crystal	symmetry	case	method	remark	result	lab value
Y$_{11}$Mg$_9$Cu$_4$	Cmmm, #65	-	DFT-r2SCAN	-	magnetization M 0.00 Bohr magnetons per atom	-
YCuSnTe$_2$Se	Cmcm, #63	-	r2SCAN+rVV10	-	ΔE$_{hull}$ 91 meV/atom; cohesive energy (E$_{coh}$) 4.14 eV atom⁻¹; mass density 6.42 g/cm³; energy of formation including the spin-orbit interaction -0.856 eV atom⁻¹	-
Zr$_6$NbZn$_5$	Immm, #71	-	DFT-r2SCAN	-	ε$_1$ at 633 nm 5.6; absorptive part ε$_2$ of the complex permittivity for 633 nm light 24	-
Sr$_2$CuF$_6$	Cmce, #64	-	DFT-r2SCAN	-	specific heat at constant volume at 298 K 0.561 kJ/(kg K)	-
Cu2MgSiTeSe3	Cm	-	DFT-r2SCAN	-	longitudinal e$_{max}$ 0.19 C/m2; effective d$_{33}$ along the optimum direction 3.5 pC/N; maximum shear piezoelectric charge constant 5.1 pC/N; magnitude of the hydrostatic piezoelectric strain constant 0.6 pC/N; maximum longitudinal piezoelectric voltage coefficient 39.0 mV m/N; max. thickness-mode k² 0.4 %	-
monoclinic CuO	C2/c	-	r2SCAN+U	-	mass density 6.22 g/cm³; energy relative to the most stable decomposition products 9 meV/atom	density 6.45 g/cm³ (monoclinic, 293 K)
Fr$_2$AuBr$_7$	I4/mmm, #139	-	r2SCAN+rVV10	-	VB1–VB2 splitting 0.00 eV	-
LaGaSi	I4$_1$md, #109	-	DFT-r2SCAN	-	E$_f$ -0.81 eV atom⁻¹	-
orthorhombic DyNiSO7H3	Pnma	-	r2SCAN+U	-	b-axis hole mass m$_h$,b 4.4 m_0; c-axis hole effective mass 29 m_0; hole effective mass along a 30 m_0	-
ordered BaBr$_{1.5}$Cl$_{0.5}$	P-4m2, #115	-	r2SCAN+rVV10	-	ΔE$_{hull}$ 49 meV/atom; cohesive energy (E$_{coh}$) 4.35 eV atom⁻¹; mass density 4.20 g/cm³	-
TiMo$_2$Se$_4$S$_2$	P3m1, #156	holes	r2SCAN + SOC	The undoped crystal's own electrons and holes change the coefficient by 10 μV/K or more up to 10²⁰ per cm³ at 300 K, up to 10²⁰ at 600 K and up to 10²¹ at 900 K, and the second set's often at heavier doping and lower temperature too. Those values, of which some even have their sign reversed, hang on the overlap, and on giving electrons and holes the same relaxation time. r2SCAN can close a real gap. HSE06 gives these bands a gap of 0.05 eV	Seebeck coefficient (1e+19 cm⁻³ doping, 600 K) 5 μV/K; Seebeck coefficient (1e+20 cm⁻³ doping, 600 K) 18 μV/K; Seebeck coefficient (1e+21 cm⁻³ doping, 600 K) 84 μV/K	-
Cd$_2$GaF$_7$	P2$_1$/c, #14	-	DFT-r2SCAN	-	E$_f$ -2.63 eV atom⁻¹	-
CaBi$_2$TiO$_6$	R3, #146	-	DFT-r2SCAN	-	E$_f$ -2.34 eV atom⁻¹	-
NiPd6Zn2	Fmmm	-	DFT-r2SCAN	-	elastic shear modulus 56.3 GPa; Young's modulus E 152 GPa; Poisson's ratio (μ) 0.35; mass density 10.8 g/cm³; B 169 GPa; A$_U$ 1.6	-
Li$_3$Mn$_2$NpSe$_6$	C2/m, #12	-	DFT-r2SCAN	-	N(E$_F$) including spin-orbit coupling 0.43 per eV per atom	-
CoPtIrO$_6$	P-31c, #163	-	r2SCAN+U	-	Co magnetic moment 2.54 Bohr magnetons; Pt magnetic moment -0.11 Bohr magnetons; Ir magnetic moment -0.94 Bohr magnetons; O magnetic moment -0.18 Bohr magnetons	-
Hf$_6$CuSn$_2$	P-62m, #189	-	DFT-r2SCAN	-	ε$_1$ at 633 nm 0.66; absorptive part ε$_2$ of the complex permittivity for 633 nm light 21	-
CuNiP$_2$O$_7$	C2, #5	-	r2SCAN+U	-	∂E$_g$/∂p -12.1 meV/GPa; calculated V(dE_g/dV) 1.49 eV; calculated dE_g^dir/d ln V 1.57 eV; logarithmic derivative of the magnetic moment with respect to volume 0.07; B 123 GPa	-
a-Al$_{0.9}$Pr$_{0.1}$O$_{0.91}$N$_{0.39}$/GaN interface	-	-	r2SCAN with hybrid band edges	a learned potential made the glass; this method failed a lab check: barrier for electrons; 4f levels left out	conduction band offset (insulator relative to the semiconductor) 2.06 eV	-
MnAl(101) slab	P4/mmm, #123	12.8 Å thick layer	DFT-PBEsol	-	near-Fermi-level density of states (DOS, window half-width ≈ 0.2 eV) 0.691 states/eV per atom; spin polarization around the Fermi energy -40.15 %; maximum spin magnetic moment on a single atom 2.747 Bohr magnetons	-
NiTi	P21/m	(001) surface, 9.3 Å film	r2SCAN+rVV10	-	near-Fermi-level density of states (DOS, window half-width ≈ 0.2 eV) 0.596 states/eV per atom	-
Bi6SeO12	R-3	holes	r2SCAN + SOC	-	Seebeck coefficient (1e+18 cm⁻³ doping, 600 K) 742 μV/K; Seebeck coefficient (1e+19 cm⁻³ doping, 600 K) 544 μV/K; Seebeck coefficient (1e+20 cm⁻³ doping, 600 K) 347 μV/K; Seebeck coefficient (1e+21 cm⁻³ doping, 600 K) 159 μV/K	-
Ba3Ag2S4	C2/m	-	r2SCAN+rVV10	-	ΔE$_{hull}$ 10 meV/atom; cohesive energy (E$_{coh}$) 4.49 eV atom⁻¹; mass density 5.32 g/cm³	-
TiPt$_2$Zn$_2$Ga	Pmc2$_1$, #26	-	DFT-r2SCAN	-	ħω_p (intraband, unscreened) 2.95 eV; minimum unscreened ħω_p over polarizations 1.68 eV; lowest plasmon frequency 14.76 eV; fraction of incident sunlight absorbed by an opaque specimen 43 %; T$_{vis}$ of a 10 nm film 20 %; hyperbolic bandwidth 0.00 eV	-